Simulation summary

When CaLaMgTaO6 (space group Pc) is calculated with HSE06, the magnetic moment is 0.00 μB per formula unit.
When PaNi2Ga (space group Fm-3m, cubic) is calculated with r²SCAN, the total magnetic moment is 0.00 μB/formula unit.
We ran r²SCAN on VFe2Pt2 (space group C2/m, monoclinic) (remark: doubtful) and found that its magnetic moment per formula unit is 4.52 μB.
When Zr3Ir5B2 (space group P4/mbm) is calculated with PBE, the total spin moment is 0.00 μB/formula unit.